DFT results

KCdSb [P4/nmm] was studied in r²SCAN+D4, where its volume of the conventional unit cell (6 atoms) equals 190.0 Å³. Co7Al [Fm-3m] was studied in DFT (r2SCAN), where its volume of the conventional unit cell (32 atoms) equals 355.4 Å³. Within r²SCAN+rVV10, BiInF8 [P6_222] is found to have a volume of the conventional unit cell (Z = 3) of 498.3 Å³. Within PET-OMat-S (machine-learned potential), GaAl5PSb3As2 [Pm] is found to have a volume of the conventional unit cell of 314.8 Å³ and a number of atoms in the cell of 12. CsCl-type ScRh was studied in PET-OMAD-S (machine-learned potential), where its volume of the conventional unit cell equals 32.25 Å³ and its number of formula units Z equals 1. ScGaN2 [Cm] was studied in MS1, where its volume of the conventional unit cell (16 atoms) equals 202.1 Å³. Hf(SO4)2·4H2O [Fddd] was studied in r²SCAN+rVV10, where its volume of the conventional unit cell (184 atoms) equals 1619 Å³. A15 V3Pt was studied in mBEEF, where its volume of the conventional unit cell (8 atoms) equals 107.3 Å³. Within DFT-PBEsol, antiperovskite Sc3BPb is found to have a volume of the conventional unit cell of 98.98 Å³ and a number of formula units Z of 1. Within DFT-PBEsol, CuAl [Pm-3m] is found to have a volume of the conventional unit cell of 25.80 Å³ and a number of atoms in the cell of 2. Within DFT-PBEsol, TiCo4Ge3 [I4/mmm] is found to have a volume of the conventional unit cell of 190.5 Å³, a number of atoms in the cell of 16 and a volume per atom of 11.91 Å³. Au8SF6 [R-3] was studied in PET-MAD-S 1.6+D3(BJ) (machine-learned potential), where its volume of the conventional unit cell (hexagonal axes, Z = 3) equals 727.7 Å³ and its volume per atom equals 16.17 Å³. Within r²SCAN+rVV10, Ta5Sb3As [Cm] is found to have a volume of the conventional unit cell (Z = 2) of 361.6 Å³ and a volume per atom of 20.09 Å³. YScCSe [P-6m2] was studied in hybrid DFT (HSE06), where its volume of the conventional unit cell (Z = 2) equals 145.6 Å³ and its volume per atom equals 18.20 Å³. SrCO3 [Pnma] was studied in DFT-PBE, where its volume of the conventional unit cell equals 297.4 Å³, its number of atoms in the cell equals 20 and its volume per atom equals 14.87 Å³. ScTa2Al4 [I4/mmm] was studied in AM05, where its volume of the conventional unit cell (Z = 2) equals 244.0 Å³. K2SnTeO6 [R3] was studied in DFT-PBEsol, where its volume of the conventional unit cell (hexagonal axes) equals 465.5 Å³ and its number of formula units Z equals 3. Within vdW-DF-cx, Ca2MgSnS4 [P4/mmm] is found to have a volume of the conventional unit cell of 175.4 Å³ and a number of atoms in the cell of 8. Within r²SCAN-L, CdZn5S5Se [P3m1] is found to have a volume of the conventional unit cell of 254.1 Å³ and a number of formula units Z of 1. Within DFT-PBEsol, Ga4P3As [Amm2] is found to have a volume of the conventional unit cell (16 atoms) of 332.1 Å³. Within DFT (r2SCAN), pyrite-type PbO2 [Pa-3] is found to have a volume of the conventional unit cell (Z = 4) of 155.5 Å³. Ba2HfReO6 [Fm-3m] was studied in DFT (r2SCAN), where its volume of the conventional unit cell (40 atoms) equals 556.0 Å³. Within DFT-PBEsol, CaAl2ZrO6 [R3] is found to have a volume of the conventional unit cell (hexagonal axes) of 303.6 Å³ and a number of formula units Z of 3. Mo2P3 [P-6m2] was studied in hybrid DFT (HSE06), where its volume of the conventional unit cell equals 76.06 Å³ and its number of atoms in the cell equals 5. HfZr5N8 [R-3m] was studied in DFT-PBEsol, where its volume of the conventional unit cell (hexagonal axes, 42 atoms) equals 559.5 Å³ and its volume per atom equals 13.32 Å³. Within DFT (r2SCAN), Y3Sb2Se [Immm] is found to have a volume of the conventional unit cell (12 atoms) of 335.4 Å³. Within hybrid DFT (HSE06), SrCaNI [P-6m2] is found to have a volume of the conventional unit cell of 198.7 Å³ and a number of atoms in the cell of 8. Within DFT (r2SCAN), MgInAlSeS3 [P1] is found to have a volume of the conventional unit cell of 174.5 Å³ and a number of atoms in the cell of 7. Within r²SCAN+U, Cu2PtO3 [Cccm] is found to have a volume of the conventional unit cell (24 atoms) of 275.3 Å³. Within DFT-PBE, TiFeCo3Al3 [R3m] is found to have a volume of the conventional unit cell (hexagonal axes, 24 atoms) of 286.6 Å³ and a volume per atom of 11.94 Å³. Cd2Hg4STe5 [P3m1] was studied in PET-MAD-S 1.6 (machine-learned potential), where its volume of the conventional unit cell equals 405.7 Å³, its number of atoms in the cell equals 12 and its volume per atom equals 33.81 Å³. Within DFT (r2SCAN), AcTaO4 [P21/c] is found to have a volume of the conventional unit cell (Z = 4) of 373.4 Å³.